Simulation summary

formula & space group & method & unit cell volume (Z = 1) [Å³] & volume per atom [Å³] \\
\hline
Cd6S5Te & No. 156 & DFT-PBEsol & 313.6 & 26.13 \\